With DFT (PBEsol), we obtain for Ag12Ga3Sn (P4/mmm) a cell volume (Z = 1) of 269.7 Å³. Calculations on NbOCl3·H2O (P1) with r2SCAN meta-GGA yield a cell volume of 316.2 Å³, a number of formula units Z of 2 and a volume per atom of 19.76 Å³. With DFT (PBEsol), we obtain for hcp manganese a cell volume of 20.63 Å³ and a number of atoms in the cell of 2. Calculations on Cu1 In1 Ni1 Sn1 (F-43m) with DFT (PBEsol) yield a cell volume of 273.2 Å³ and a number of formula units Z of 4. Calculations on iron arsenic sulfide (P2_1/c) with r2SCAN meta-GGA yield a cell volume of 170.6 Å³ and a number of formula units Z of 4. Calculations on Be5 Cu15 Mg13 (P3m1) with r2SCAN meta-GGA yield a cell volume of 465.0 Å³, a number of formula units Z of 1 and a volume per atom of 14.09 Å³. With r2SCAN meta-GGA, we obtain for Mg1 S4 Tb2 (Fd-3m) a cell volume of 1395 Å³ and a number of formula units Z of 8. With MACE-MPA-0 (machine-learned potential), we obtain for Li2 Mg1 Pb1 (P6_3/mmc) a cell volume of 181.8 Å³ and a number of atoms in the cell of 8.